Simulation summary

1. Ba3Ni2Sn7 in Cmmm: r²SCAN colour CIELAB (L*) 76, colour CIELAB (a*) 1, colour CIELAB (b*) -5, colour CIELAB (C*) 5